Computed values

| crystal | symmetry | system | method | thermopower at 300 K for a doping level of 1e+18 cm⁻³ [μV/K] | thermopower at 300 K for a doping level of 1e+19 cm⁻³ [μV/K] | thermopower at 300 K for a doping level of 1e+20 cm⁻³ [μV/K] |
|---|---|---|---|---|---|---|
| W$_2$MoTe$_4$Se$_2$ | #156 | holes | HSE06 + spin-orbit coupling | 415 | 218 | 48 |